{"formula": "ErFe2B2", "sg": "No. 139", "xc": "r2SCAN", "net moment without 4f moments [μB per formula unit]": 3.22, "magnetisation without 4f moments [T]": 0.66, "spin polarisation at Fermi level percent without 4f moments": 29}
{"formula": "DyFe2Si2", "sg": "I4/mmm", "xc": "r2SCAN", "net moment without 4f moments [μB per formula unit]": 5.01, "magnetisation without 4f moments [T]": 0.75, "spin polarisation at Fermi level percent without 4f moments": 12}
{"formula": "pyrochlore Dy2Tc2O7", "xc": "r2SCAN", "net moment without 4f moments [μB per formula unit]": 0.00}
{"formula": "NaNd2IrO6", "sg": "P21/c", "xc": "r2SCAN", "net moment without 4f moments [μB per formula unit]": 0.00}